## Tl₂Cu₂HfSe₄ [C2/m, monoclinic]
DFT (LDA) results
remark: doubtful: the gap is so narrow that the bands may be inverted
hole mass (harmonic mean over directions): 0.552 m_e

## YAuOSe [Cmme]
DFT-PBEsol results
remark: doubtful
hole mass (harmonic mean over directions): 0.270 m_e

## Ga2Al5P7 [R3m]
DFT-PBEsol results
hole mass (harmonic mean over directions): 0.319 m_e
shear modulus (Hill average): 47.72 GPa
Young's modulus (Hill average): 120.9 GPa
elastic constant C11: 159.3 GPa
elastic constant C12: 54.87 GPa

## Rb₂LuSbTe₄ [P2/m, monoclinic]
MGGAC results
remark: doubtful
hole mass (harmonic mean over directions): 0.438 m_e

## Cs₂PbCl₆ [P3̄m1, trigonal]
mBEEF results
remark: doubtful
hole mass (harmonic mean over directions): 3.198 m_e

## NaSc₂NbO₆ [R3, rhombohedral]
DFT (r2SCAN) results
hole mass (harmonic mean over directions): 2.523 m_e
median energy of the optical transitions: 8.106 eV

## Pb₃S₂I₂ [C2/m, monoclinic]
HISS results
hole mass (harmonic mean over directions): 0.358 m_e

## As4Se5 [P21/m]
optPBE-vdW results
remark: doubtful
hole mass (harmonic mean over directions): 1.669 m_e

## RbInBiH [P3m1]
DFT (r2SCAN) results
remark: doubtful: the gap is so narrow that the bands may be inverted
hole mass (harmonic mean over directions): 0.058 m_e

## SrSnN₂O₈ [C2/m, monoclinic]
hybrid DFT (HSE06) results
remark: doubtful
hole mass (harmonic mean over directions): 2.061 m_e

## PbB₂O₃F₂ [P31m, trigonal]
optB86b-vdW results
remark: doubtful
hole mass (harmonic mean over directions): 1.771 m_e

## ordered Ga₀.₆Al₀.₄P₀.₈Sb₀.₂ [Cm, monoclinic]
DFT (r2SCAN) results
hole mass (harmonic mean over directions): 0.295 m_e

## Sr2AuP [R-3m]
DFT-PBEsol results
hole mass (harmonic mean over directions): 0.611 m_e
shear modulus (Hill average): 18.85 GPa
Young's modulus (Hill average): 47.95 GPa
elastic constant C11: 69.15 GPa
elastic constant C12: 21.78 GPa

## ordered Mg₀.₅Cd₀.₂₅Zn₀.₂₅S [P3m1, trigonal]
DFT-PBEsol results
hole mass (harmonic mean over directions): 0.619 m_e

## Ba₂InRh₃O₈ [R3m, rhombohedral]
DFT (r2SCAN) results
remark: doubtful
hole mass (harmonic mean over directions): 2.698 m_e

## SrAlAuS3 [Cmcm]
vdW-DF results
hole mass (harmonic mean over directions): 0.929 m_e

## GeH3Cl [Cmc21]
revTPSS results
hole mass (harmonic mean over directions): 1.684 m_e

## ordered In₀.₇₅Al₀.₂₅P₀.₇₅As₀.₂₅ [P3m1, trigonal]
DFT (r2SCAN) results
hole mass (harmonic mean over directions): 0.220 m_e

## CaPb₄S₅ [I4/m, tetragonal]
TM results
hole mass (harmonic mean over directions): 0.369 m_e
median energy of the optical transitions: 3.459 eV

## Bi₃SbS₃ [P2₁/m, monoclinic]
DFT (r2SCAN) results
hole mass (harmonic mean over directions): 0.350 m_e

## LiAgAl₂Te₄ [I4̄, tetragonal]
mBJ results
hole mass (harmonic mean over directions): 0.598 m_e

## PbCdSe2 [P-4m2]
MN15-L results
hole mass (harmonic mean over directions): 0.747 m_e

## HgBe7S5Se3 [P3m1]
DFT (r2SCAN) results
hole mass (harmonic mean over directions): 0.745 m_e
median energy of the optical transitions: 7.236 eV

## Cs₂YbBr₃Cl [Immm, orthorhombic]
hybrid DFT (HSE06) results
remark: doubtful
hole mass (harmonic mean over directions): 2.481 m_e

## thortveitite (Sc₂Si₂O₇) [C2/m, monoclinic]
DFT (r2SCAN) results
hole mass (harmonic mean over directions): 3.064 m_e

## ordered Ba₀.₅Sr₀.₅SbO₂Cl [Amm2, orthorhombic]
DFT (r2SCAN) results
hole mass (harmonic mean over directions): 2.759 m_e
highest zone-centre vibration of the computed cell: 602.5 cm⁻¹
energy of mixing from SrSbO2Cl and BaSbO2Cl in the Cmcm structure: 4.476 meV/atom

## ZnSiN2 [I-42d]
rSCAN results
hole mass (harmonic mean over directions): 1.188 m_e

## ordered LiSn₀.₅Ge₀.₅S₂ [Cm, monoclinic]
LAK results
remark: doubtful
hole mass (harmonic mean over directions): 0.733 m_e

## ordered In₀.₆Al₀.₄P₀.₈As₀.₂ [R3m, rhombohedral]
AM05 results
hole mass (harmonic mean over directions): 0.218 m_e

## ordered PbSnSe₀.₅STe₀.₅ [Cm, monoclinic]
HISS results
remark: doubtful
hole mass (harmonic mean over directions): 0.702 m_e

## C4H10Se [P1], +1.5% biaxial strain in the (010) plane, other dimensions held
TASK results
hole mass (harmonic mean over directions): 4.989 m_e

## Cd3HgF8 [Pm]
r2SCAN+SOC results
remark: doubtful
hole mass (harmonic mean over directions): 5.614 m_e